DFT results

Calculations on RbNbSeS2 in Cc with r²SCAN+rVV10 yield a total spin moment of 0.00 μB/formula unit.
With r²SCAN+U, we obtain for Fe8O9 in P1 a total spin moment of 0.00 μB/formula unit.
Calculations on RbZn₄SbTe₃O₁₆ in P2/m with DFT-PBEsol yield a total spin moment of 0.00 μB/formula unit.
Calculations on KMnCrCl₅ in C2/c with r²SCAN+U+rVV10 yield a total spin moment of 1.00 μB/formula unit.
Calculations on Cu₃NiO₅ in C2/m with r²SCAN+U (remark: the magnetic order is undecided) yield a total spin moment of 0.00 μB/formula unit.
Calculations on Sc₈CoZn₂ in C2/m with DFT-r2SCAN (remark: the magnetic order is undecided) yield a total spin moment of 0.00 μB/formula unit.
Calculations on MnRh₃N in Pm3̄m with DFT-r2SCAN yield a total spin moment of 6.01 μB/formula unit.
Calculations on RbNb₄O₆ in P4/mmm with DFT-r2SCAN yield a total spin moment of 0.00 μB/formula unit.
Calculations on LaFe₂SiP in I4mm with DFT-r2SCAN yield a total spin moment of 0.00 μB/formula unit.
Calculations on NaFe₄Sb₁₂ in Im3̄ with r²SCAN+rVV10 (remark: other calculations of this phase find no net moment) yield a total spin moment of 2.99 μB/formula unit.
Calculations on AcCuTeO₆ in P312 with DFT-r2SCAN yield a total spin moment of 0.00 μB/formula unit.
With DFT-r2SCAN, we obtain for CdNiVO₄ in Imma a total spin moment of 3.00 μB/formula unit.
With r²SCAN+rVV10, we obtain for NiMnO₂(OH)₂ in C2/m a total spin moment of 0.00 μB/formula unit.
Calculations on Be₃AlN₃ in P3̄1m with DFT-HSE06 yield a total spin moment of 0.00 μB/formula unit.
With DFT-r2SCAN, we obtain for VCr2PtN in P4/mmm a total spin moment of 0.00 μB/formula unit.
Calculations on SrCaFe₂O₄ in I4/mmm with DFT-r2SCAN (remark: other calculations of this phase find no net moment) yield a total spin moment of 7.31 μB/formula unit.
Calculations on Hf₃O in P6₃/mmc with DFT-r2SCAN yield a total spin moment of 0.00 μB/formula unit.
Calculations on BiOF in P2₁3 with DFT-r2SCAN yield a total spin moment of 0.00 μB/formula unit.
Calculations on Ba₃Gd₂P₄S₁₆ in Pbcn with r²SCAN+D3 (remark: in its own antiferromagnetic order) yield a total spin moment of 0.00 μB/formula unit.
Calculations on MnFe₃GeAs₃ in Pm with DFT-r2SCAN yield a total spin moment of 0.00 μB/formula unit.
With DFT-PBE, we obtain for trirutile NiTa₂O₆ (remark: in its own antiferromagnetic order) a total spin moment of 0.00 μB/formula unit.
Calculations on ZrAgZn in I4mm with DFT-r2SCAN (remark: the magnetic order is undecided) yield a total spin moment of 0.00 μB/formula unit.
With LDA+SOC, we obtain for MnRhCoAl in F4̄3m (remark: other calculations of this phase find no net moment) a total spin moment of 4.03 μB/formula unit.
With vdW-DF3-opt2, we obtain for PbGe₃Se₄ in R3m a total spin moment of 0.00 μB/formula unit.